DFT results

We ran GGA-PBEsol on AgAl6Cu [Fm-3m, No. 225] (remark: doubtful) and found that its density of states N(E) averaged over approximately EF ± 0.2 eV is 0.412 states/eV per atom.
When BCuNb [P-62m, No. 189] is calculated with HSE06, the density of states N(E) averaged over approximately EF ± 0.2 eV is 0.327 states/eV per atom.